DFT results

crystal & space group & functional & C$_V$ at 50 K [J/(mol K)] & C$_V$ at 100 K [J/(mol K)] & C$_V$ at 200 K [J/(mol K)] & C$_V$ at 298 K [J/(mol K)] & C$_V$ at 600 K [J/(mol K)] & C$_V$ at 1000 K [J/(mol K)] \\
\hline
calcite-type gallium orthoborate (GaBO3) & - & DFT-r2SCAN & 4.5 & 22.0 & 54.5 & 75.0 & 104.5 & 116.0 \\
rhombohedral silver bismuth ruthenium oxide (AgBi$_2$RuO$_6$) & R3, no. 146 & DFT-r2SCAN & 60 & 110 & 177 & 209 & 238 & 245 \\